| Compound | Symmetry | Functional | Result |
|---|---|---|---|
| Tl2Ga2SeS3 | Pma2 | PET-OMAD-S (machine-learned potential) | cell volume V 377.0 Å³; number of formula units Z 2 |
| KH4WNS4 | I-4 | LDA | cell volume V 395.8 Å³; number of atoms in the cell 22; volume per atom 17.99 Å³ |
| Na3AuSe2 | R-3c | r2SCAN | cell volume V (hexagonal axes) 928.8 Å³; number of atoms in the cell 36 |
| TaV5C3 | C2/m | r2SCAN | cell volume V (36 atoms) 416.9 Å³ |